DFT results

r²SCAN gives the Sr-Mg-Ni compound SrMg2Ni9 (R-3m, no. 166) a number of 3d electrons per nickel atom in filled states of 8.9 and a nickel 3d band centre (filled states only, Fermi level at zero) of -1.85 eV.
r²SCAN gives HfZnGa (P-6m2) a number of 5d electrons per hafnium atom in filled states of 3.4, a hafnium 5d band centre (filled states only, Fermi level at zero) of -2.43 eV, a number of 3d electrons per zinc atom in filled states of 9.9, a zinc 3d band centre (filled states only, Fermi level at zero) of -7.86 eV, a number of 4s electrons per gallium atom in filled states of 1.2 and a gallium 4s band centre (filled states only, Fermi level at zero) of -7.55 eV.
r²SCAN predicts that LaNiRhGa (R3m) has a number of 5d electrons per lanthanum atom in filled states of 2.1, a lanthanum 5d band centre (filled states only, Fermi level at zero) of -2.45 eV, a number of 4f electrons per lanthanum atom in filled states of 0.2, a lanthanum 4f band centre (filled states only, Fermi level at zero) of -1.85 eV, a number of 3d electrons per nickel atom in filled states of 8.9 and a nickel 3d band centre (filled states only, Fermi level at zero) of -1.75 eV.
r²SCAN predicts that NbRuPd (Cmcm) has a number of 4d electrons per niobium atom in filled states of 4.0, a niobium 4d band centre (filled states only, Fermi level at zero) of -2.87 eV, a number of 4d electrons per ruthenium atom in filled states of 7.3, a ruthenium 4d band centre (filled states only, Fermi level at zero) of -2.65 eV, a number of 4d electrons per palladium atom in filled states of 9.2 and a palladium 4d band centre (filled states only, Fermi level at zero) of -3.04 eV.
r²SCAN gives the In-Sn-Bi compound In8SnBi2 (Immm, no. 71) a number of 5s electrons per indium atom in filled states of 1.4, an indium 5s band centre (filled states only, Fermi level at zero) of -4.64 eV, a number of 5p electrons per indium atom in filled states of 1.7, a number of 5s electrons per tin atom in filled states of 1.5, a tin 5s band centre (filled states only, Fermi level at zero) of -6.60 eV and a number of 5p electrons per tin atom in filled states of 2.3.
r²SCAN+rVV10 gives TiIrTe4 (P2/m) a number of 5p electrons per tellurium atom in filled states of 4.2 and a tellurium 5p band centre (filled states only, Fermi level at zero) of -3.16 eV.
r²SCAN predicts that the Mn-Ru-Ga compound Mn5Ru6Ga (Cmmm, no. 65) has a number of 3d electrons per manganese atom in filled states of 5.5, a manganese 3d band centre (filled states only, Fermi level at zero) of -2.76 eV, a number of 4d electrons per ruthenium atom in filled states of 7.4, a ruthenium 4d band centre (filled states only, Fermi level at zero) of -2.62 eV, a number of 4s electrons per gallium atom in filled states of 1.2 and a gallium 4s band centre (filled states only, Fermi level at zero) of -7.23 eV.
r²SCAN+rVV10 predicts that C12H12NaO12Yb (C222_1, no. 20) has a number of 2p electrons per carbon atom in filled states of 2.4, a VBM-referenced center of mass of the occupied C 2p partial DOS of -4.95 eV, a number of 2p electrons per oxygen atom in filled states of 4.8 and a VBM-referenced center of mass of the occupied O 2p partial DOS of -3.46 eV.